Simulation summary

Within DFT (r2SCAN), TlSe-type InGaTe2 (I4/mcm) (no spin) is found to have a volume of 31.1 Å³/atom.